crystal	space group	case	method	mean surface energy of the equilibrium shape, from slabs that a learned potential relaxed and DFT didn't [J/m²]	share of the equilibrium shape on its main form of face, from slabs that a learned potential relaxed and DFT didn't [%]	flatness of the equilibrium shape, from slabs that a learned potential relaxed and DFT didn't	elongation of the equilibrium shape, from slabs that a learned potential relaxed and DFT didn't	sphericity of the equilibrium shape, from slabs that a learned potential relaxed and DFT didn't	share of the equilibrium shape on {001}, from slabs that a learned potential relaxed and DFT didn't [%]
Ca8Sn	I4/mmm	face: (0 0 1)	a learned potential, on slabs that it relaxed and DFT didn't	0.52	32	1	1.14	0.95	8